When Mg2VF8 [I-42m] is calculated with PBE+U (remark: another spin order may be lower), the net moment m per formula unit is 1.00 Bohr magnetons. When BiNiO2F2 [C2/c] is calculated with PBE+U (remark: another spin order may be lower), the net moment m per formula unit is 3.0 Bohr magnetons.